Tl3Sr2PaSe6 (C2/m) by r2SCAN+rVV10 shifted to the HSE06 gap -> computed absorption onset energy minus bandgap 0.60 eV, energy at which direct absorption first reaches 10 per micrometre 3.15 eV, 589 nm absorption coefficient due to k-conserving transitions 0.00 per μm, theoretical maximum power conversion efficiency of a 0.5 μm thick solar cell from direct absorption 6.3 %
C14H14N2O3 (P-1) by r2SCAN+rVV10 shifted to the HSE06 gap -> computed absorption onset energy minus bandgap 0.05 eV, energy at which direct absorption first reaches 10 per micrometre 3.30 eV, 589 nm absorption coefficient due to k-conserving transitions 0.00 per μm, theoretical maximum power conversion efficiency of a 0.5 μm thick solar cell from direct absorption 2.5 %
Ca2ZnSb2 (Pnma) by r2SCAN+rVV10 shifted to the HSE06 gap -> computed absorption onset energy minus bandgap 0.33 eV, energy at which direct absorption first reaches 10 per micrometre 2.21 eV, 589 nm absorption coefficient due to k-conserving transitions 6.6 per μm, theoretical maximum power conversion efficiency of a 0.5 μm thick solar cell from direct absorption 12.4 %
NaGdPo2 (R-3m) by r2SCAN+rVV10 shifted to the HSE06 gap -> computed absorption onset energy minus bandgap 0.30 eV, energy at which direct absorption first reaches 10 per micrometre 2.50 eV, 589 nm absorption coefficient due to k-conserving transitions 3.7 per μm, theoretical maximum power conversion efficiency of a 0.5 μm thick solar cell from direct absorption 21.5 %
MoTeS (R3m) by r2SCAN+rVV10 shifted to the HSE06 gap -> computed absorption onset energy minus bandgap 0.90 eV, energy at which direct absorption first reaches 10 per micrometre 1.86 eV, 589 nm absorption coefficient due to k-conserving transitions 19 per μm, theoretical maximum power conversion efficiency of a 0.5 μm thick solar cell from direct absorption 10.7 %
ferrotapiolite (iron(II) tantalate) by r2SCAN+U shifted to the HSE06 gap -> computed absorption onset energy minus bandgap 0.50 eV, energy at which direct absorption first reaches 10 per micrometre 3.87 eV, 589 nm absorption coefficient due to k-conserving transitions 0.00 per μm, theoretical maximum power conversion efficiency of a 0.5 μm thick solar cell from direct absorption 4.1 %
PdSi64 (R-3m) by r2SCAN shifted to the HSE06 gap -> computed absorption onset energy minus bandgap 0.99 eV, energy at which direct absorption first reaches 10 per micrometre 2.85 eV, 589 nm absorption coefficient due to k-conserving transitions 1.4 per μm, theoretical maximum power conversion efficiency of a 0.5 μm thick solar cell from direct absorption 13.8 %
NaPdAuO4 (Imma) by r2SCAN shifted to the HSE06 gap -> computed absorption onset energy minus bandgap 0.12 eV, energy at which direct absorption first reaches 10 per micrometre 2.42 eV, 589 nm absorption coefficient due to k-conserving transitions 3.5 per μm, theoretical maximum power conversion efficiency of a 0.5 μm thick solar cell from direct absorption 29.1 %
BaCuAs (P-6m2) by r2SCAN+rVV10 shifted to the HSE06 gap -> computed absorption onset energy minus bandgap 0.88 eV, energy at which direct absorption first reaches 10 per micrometre 2.08 eV, 589 nm absorption coefficient due to k-conserving transitions 11 per μm, theoretical maximum power conversion efficiency of a 0.5 μm thick solar cell from direct absorption 9.3 %
TlPuH2Cl8 (P-1) by r2SCAN+rVV10 shifted to the HSE06 gap -> computed absorption onset energy minus bandgap 0.36 eV, energy at which direct absorption first reaches 10 per micrometre 2.71 eV, 589 nm absorption coefficient due to k-conserving transitions 0.80 per μm, theoretical maximum power conversion efficiency of a 0.5 μm thick solar cell from direct absorption 16.5 %
Y5CoTe4 (I4/m) by r2SCAN+rVV10 shifted to the HSE06 gap -> computed absorption onset energy minus bandgap 0.10 eV, energy at which direct absorption first reaches 10 per micrometre 1.08 eV, 589 nm absorption coefficient due to k-conserving transitions 26 per μm, theoretical maximum power conversion efficiency of a 0.5 μm thick solar cell from direct absorption 13.6 %
Li3Tl3HgBr8 (R-3m) by r2SCAN+rVV10 shifted to the HSE06 gap -> computed absorption onset energy minus bandgap 0.89 eV, energy at which direct absorption first reaches 10 per micrometre 4.28 eV, 589 nm absorption coefficient due to k-conserving transitions 0.00 per μm, theoretical maximum power conversion efficiency of a 0.5 μm thick solar cell from direct absorption 2.3 %
Hg2SiSe4 (I-4) by r2SCAN+rVV10 shifted to the HSE06 gap -> computed absorption onset energy minus bandgap 0.11 eV, energy at which direct absorption first reaches 10 per micrometre 2.64 eV, 589 nm absorption coefficient due to k-conserving transitions 3.8 per μm, theoretical maximum power conversion efficiency of a 0.5 μm thick solar cell from direct absorption 25.3 %
Ba2MnMoO6 (R-3m) by r2SCAN+U shifted to the HSE06 gap -> computed absorption onset energy minus bandgap 0.15 eV, energy at which direct absorption first reaches 10 per micrometre 2.26 eV, 589 nm absorption coefficient due to k-conserving transitions 3.1 per μm, theoretical maximum power conversion efficiency of a 0.5 μm thick solar cell from direct absorption 20.0 %
Mg2CrWO6 (P1) by r2SCAN+U shifted to the HSE06 gap -> computed absorption onset energy minus bandgap 0.10 eV, energy at which direct absorption first reaches 10 per micrometre 2.94 eV, 589 nm absorption coefficient due to k-conserving transitions 6.6 per μm, theoretical maximum power conversion efficiency of a 0.5 μm thick solar cell from direct absorption 29.8 %
WO2Br2 (Cc) by r2SCAN+rVV10 shifted to the HSE06 gap -> computed absorption onset energy minus bandgap 0.32 eV, energy at which direct absorption first reaches 10 per micrometre 2.44 eV, 589 nm absorption coefficient due to k-conserving transitions 0.083 per μm, theoretical maximum power conversion efficiency of a 0.5 μm thick solar cell from direct absorption 14.6 %